Simulation summary

LiPt7 (Fm-3m), compare: mixture by RPBE against the same mixture relaxed again => E_RPBE(compound) − E_RPBE(competing-phase mixture) -33 meV/atom